- Zn2SiSe4 in I-4, #82, temperature: 600, bands: hse06, carriers: holes, doping: 19: AMSET without the carriers' screening of phonons (r²SCAN's bands fitted to HSE06's, with spin-orbit coupling) μ_h (AMSET, 600 K) 12 cm2/V·s, AMSET hole mobility along the second-best axis at 600 K 13 cm2/V·s, Fröhlich scattering fraction for holes in the impurity-free crystal at 600 K 94 %, polar optical phonon scattering rate of holes in the pure crystal at 600 K 160.5 per ps, μ_h (p = 10¹⁹ cm⁻³, 600 K, AMSET) 10 cm2/V·s, p-type conductivity at p = 10¹⁹ cm⁻³ and 600 K (AMSET) 16 S/cm
- stibnite antimony sulfide in Pnma, #62: AMSET without the carriers' screening of phonons (r²SCAN's bands fitted to HSE06's, with spin-orbit coupling) μ_h (AMSET, 600 K) 4 cm2/V·s, AMSET power factor S²σ at optimal hole doping at 600 K 4.2 μW/(cm K²), Seebeck coefficient calculated with AMSET at 600 K and a hole concentration of 10¹⁹ cm⁻³ 411 uV/K, dimensionless figure of merit at 600 K, optimized over hole concentration, for an assumed phonon thermal conductivity 0.20, AMSET hole mobility along the second-best axis at 600 K 4 cm2/V·s, polar optical phonon scattering rate of holes in the pure crystal at 600 K 356.7 per ps
- RuP4 (ruthenium tetraphosphide) in P41212, #92, temperature: 600, bands: hse06, carriers: holes, doping: 19: AMSET without the carriers' screening of phonons (r²SCAN's bands fitted to HSE06's, without spin-orbit coupling) μ_h (AMSET, 600 K) 52 cm2/V·s, AMSET hole mobility along the second-best axis at 600 K 51 cm2/V·s, Fröhlich scattering fraction for holes in the impurity-free crystal at 600 K 90 %, polar optical phonon scattering rate of holes in the pure crystal at 600 K 37.1 per ps, μ_h (p = 10¹⁹ cm⁻³, 600 K, AMSET) 41 cm2/V·s, p-type conductivity at p = 10¹⁹ cm⁻³ and 600 K (AMSET) 66 S/cm
- chalcopyrite ZnSnP2 in I-42d: AMSET without the carriers' screening of phonons (r²SCAN's bands fitted to HSE06's, with spin-orbit coupling) μ_h (AMSET, 600 K) 86 cm2/V·s, AMSET power factor S²σ at optimal hole doping at 600 K 53.2 μW/(cm K²), Seebeck coefficient calculated with AMSET at 600 K and a hole concentration of 10¹⁹ cm⁻³ 420 uV/K, dimensionless figure of merit at 600 K, optimized over hole concentration, for an assumed phonon thermal conductivity 1.32, AMSET hole mobility along the second-best axis at 600 K 86 cm2/V·s, polar optical phonon scattering rate of holes in the pure crystal at 600 K 38.0 per ps
- chalcopyrite CdSiSb2: AMSET without the carriers' screening of phonons (r²SCAN's bands fitted to HSE06's, with spin-orbit coupling) μ_h (AMSET, 600 K) 310 cm2/V·s, Seebeck coefficient calculated with AMSET at 600 K and a hole concentration of 10¹⁹ cm⁻³ 278 uV/K, AMSET hole mobility along the second-best axis at 600 K 280 cm2/V·s, polar optical phonon scattering rate of holes in the pure crystal at 600 K 16.7 per ps, Fröhlich scattering fraction for holes in the impurity-free crystal at 600 K 85 %, p-type conductivity at p = 10¹⁹ cm⁻³ and 600 K (AMSET) 279 S/cm